{"compound": "hexagonal NdIrAuSi₃ (neodymium iridium gold silicide)", "space_group": "#187", "method": "PBE", "remark": "another spin order may be lower", "magnetic moment [μB/formula unit]": 3.41}
{"compound": "monoclinic NiRh₃Se₈ (nickel rhodium selenide)", "space_group": "#12", "method": "r2SCAN+rVV10", "net moment [μB/formula unit]": 0.00}
{"compound": "PtZn2Ga", "space_group": "P63/mmc", "method": "r2SCAN", "magnetic moment [μB per formula unit]": 0.00}
{"compound": "cubic CePdBi intermetallic", "space_group": "#216", "method": "PBE", "remark": "other calculations of this phase find no net moment", "magnetic moment [μB/formula unit]": 1.00}